Simulation summary

Compound & Symmetry & Method & Result \\
\hline
Cd$_2$HgSSe$_2$ & P3m1, trigonal & N12 & cell volume V 165.3 Å³; number of formula units Z 1 \\
V2OBr4 & C2/m & r²SCAN+rVV10 & unit cell volume 325.4 Å³; number of formula units Z 2 \\
Ga$_5$As$_3$Te$_3$ & Pmm2, orthorhombic & r²SCAN+rVV10 & volume of the unit cell 287.4 Å³; number of formula units Z 1; volume per atom 26.13 Å³ \\
Ta$_2$O$_5$ & C2/m, monoclinic & RPBE & conventional cell volume 261.9 Å³; number of formula units Z 2; volume per atom 18.71 Å³ \\